{"compound": "Pt3Te2", "space_group": "R32, rhombohedral", "method": "DFT-r2SCAN", "resistivity rise at 300 K [% per K]": 0.35, "resistivity at 77 K [μΩ cm]": 4.1, "resistivity of 8nm wire along best of three axes at 300 K [μΩ cm]": 46, "current weighted mean free path at 300 K [nm]": 11, "Drude lifetime at 300 K [fs]": 16, "electronic thermal conductivity by Wiedemann Franz at 300 K [W/(m K)]": 35}
{"compound": "Mg2Ni3Ga", "space_group": "R-3m", "method": "DFT-r2SCAN", "resistivity rise at 300 K [% per K]": 0.37, "resistivity at 77 K [μΩ cm]": 1.4, "resistivity of 8nm wire along best of three axes at 300 K [μΩ cm]": 19, "current weighted mean free path at 300 K [nm]": 15, "Drude lifetime at 300 K [fs]": 29, "electronic thermal conductivity by Wiedemann Franz at 300 K [W/(m K)]": 65}
{"compound": "Hf2Ge", "space_group": "I4/mcm, tetragonal", "method": "DFT-r2SCAN", "resistivity rise at 300 K [% per K]": 0.36, "resistivity at 77 K [μΩ cm]": 4.0, "resistivity of 8nm wire along best of three axes at 300 K [μΩ cm]": 20, "current weighted mean free path at 300 K [nm]": 9.6, "Drude lifetime at 300 K [fs]": 14, "electronic thermal conductivity by Wiedemann Franz at 300 K [W/(m K)]": 31}
{"compound": "YPdSn", "space_group": "P-62m, hexagonal", "method": "DFT-r2SCAN", "resistivity rise at 300 K [% per K]": 0.35, "resistivity at 77 K [μΩ cm]": 5.7, "resistivity of 8nm wire along best of three axes at 300 K [μΩ cm]": 32, "current weighted mean free path at 300 K [nm]": 10, "Drude lifetime at 300 K [fs]": 18, "electronic thermal conductivity by Wiedemann Franz at 300 K [W/(m K)]": 25}
{"compound": "ZrTiAs", "space_group": "I4/mmm, tetragonal", "method": "DFT-r2SCAN", "resistivity rise at 300 K [% per K]": 0.39, "resistivity at 77 K [μΩ cm]": 2.2, "resistivity of 8nm wire along best of three axes at 300 K [μΩ cm]": 32, "current weighted mean free path at 300 K [nm]": 9.4, "Drude lifetime at 300 K [fs]": 19, "electronic thermal conductivity by Wiedemann Franz at 300 K [W/(m K)]": 36}
{"compound": "MoRu3", "space_group": "P-6m2, hexagonal", "method": "DFT-r2SCAN", "resistivity rise at 300 K [% per K]": 0.37, "resistivity at 77 K [μΩ cm]": 2.4, "resistivity of 8nm wire along best of three axes at 300 K [μΩ cm]": 22, "current weighted mean free path at 300 K [nm]": 4.0, "Drude lifetime at 300 K [fs]": 5.5, "electronic thermal conductivity by Wiedemann Franz at 300 K [W/(m K)]": 41}
{"compound": "SmAuSb2", "space_group": "P4/nmm, tetragonal", "method": "DFT-r2SCAN", "resistivity rise at 300 K [% per K]": 0.35, "resistivity at 77 K [μΩ cm]": 5.6, "resistivity of 8nm wire along best of three axes at 300 K [μΩ cm]": 44, "current weighted mean free path at 300 K [nm]": 7.6, "Drude lifetime at 300 K [fs]": 7.3, "electronic thermal conductivity by Wiedemann Franz at 300 K [W/(m K)]": 26}
{"compound": "Hf2Al", "space_group": "I4/mcm, tetragonal", "method": "DFT-r2SCAN", "resistivity rise at 300 K [% per K]": 0.36, "resistivity at 77 K [μΩ cm]": 8.9, "resistivity of 8nm wire along best of three axes at 300 K [μΩ cm]": 37, "current weighted mean free path at 300 K [nm]": 3.2, "Drude lifetime at 300 K [fs]": 7.6, "electronic thermal conductivity by Wiedemann Franz at 300 K [W/(m K)]": 16}
{"compound": "SmPtSn", "space_group": "P-62m", "method": "DFT-r2SCAN", "resistivity rise at 300 K [% per K]": 0.34, "resistivity at 77 K [μΩ cm]": 7.4, "resistivity of 8nm wire along best of three axes at 300 K [μΩ cm]": 34, "current weighted mean free path at 300 K [nm]": 11, "Drude lifetime at 300 K [fs]": 19, "electronic thermal conductivity by Wiedemann Franz at 300 K [W/(m K)]": 21}
{"compound": "Ca2Ir2Cu", "space_group": "Immm, orthorhombic", "method": "PBEsol+SOC", "resistivity rise at 300 K [% per K]": 0.35, "resistivity at 77 K [μΩ cm]": 2.7, "resistivity of 8nm wire along best of three axes at 300 K [μΩ cm]": 9.5, "current weighted mean free path at 300 K [nm]": 12, "Drude lifetime at 300 K [fs]": 20, "electronic thermal conductivity by Wiedemann Franz at 300 K [W/(m K)]": 51}
{"compound": "PrPdCd", "space_group": "P-62m, hexagonal", "method": "DFT-r2SCAN", "resistivity rise at 300 K [% per K]": 0.34, "resistivity at 77 K [μΩ cm]": 11, "resistivity of 8nm wire along best of three axes at 300 K [μΩ cm]": 42, "current weighted mean free path at 300 K [nm]": 4.1, "Drude lifetime at 300 K [fs]": 8.3, "electronic thermal conductivity by Wiedemann Franz at 300 K [W/(m K)]": 14}
{"compound": "Nb3Si2", "space_group": "P4/mbm, tetragonal", "method": "DFT-r2SCAN", "resistivity rise at 300 K [% per K]": 0.38, "resistivity at 77 K [μΩ cm]": 5.8, "resistivity of 8nm wire along best of three axes at 300 K [μΩ cm]": 49, "current weighted mean free path at 300 K [nm]": 3.2, "Drude lifetime at 300 K [fs]": 6.5, "electronic thermal conductivity by Wiedemann Franz at 300 K [W/(m K)]": 16}
{"compound": "Ti3Rh2In3", "space_group": "P-62m, hexagonal", "method": "DFT-r2SCAN", "resistivity rise at 300 K [% per K]": 0.37, "resistivity at 77 K [μΩ cm]": 7.7, "current weighted mean free path at 300 K [nm]": 5.6, "Drude lifetime at 300 K [fs]": 14, "electronic thermal conductivity by Wiedemann Franz at 300 K [W/(m K)]": 13, "plasma energy [eV]": 2.5}
{"compound": "NiPd3Si4", "space_group": "P2_1/m, monoclinic", "method": "DFT-r2SCAN", "resistivity rise at 300 K [% per K]": 0.37, "resistivity at 77 K [μΩ cm]": 2.5, "resistivity of 8nm wire along best of three axes at 300 K [μΩ cm]": 21, "current weighted mean free path at 300 K [nm]": 9.0, "Drude lifetime at 300 K [fs]": 11, "electronic thermal conductivity by Wiedemann Franz at 300 K [W/(m K)]": 44}
{"compound": "WAlB MAB phase", "method": "DFT-r2SCAN", "resistivity rise at 300 K [% per K]": 0.41, "resistivity at 77 K [μΩ cm]": 2.4, "resistivity of 8nm wire along best of three axes at 300 K [μΩ cm]": 25, "current weighted mean free path at 300 K [nm]": 13, "Drude lifetime at 300 K [fs]": 20, "electronic thermal conductivity by Wiedemann Franz at 300 K [W/(m K)]": 37}
{"compound": "Y2Pt2In", "space_group": "P4/mbm, tetragonal", "method": "DFT-r2SCAN", "resistivity rise at 300 K [% per K]": 0.34, "resistivity at 77 K [μΩ cm]": 7.1, "resistivity of 8nm wire along best of three axes at 300 K [μΩ cm]": 41, "current weighted mean free path at 300 K [nm]": 5.0, "Drude lifetime at 300 K [fs]": 7.6, "electronic thermal conductivity by Wiedemann Franz at 300 K [W/(m K)]": 21}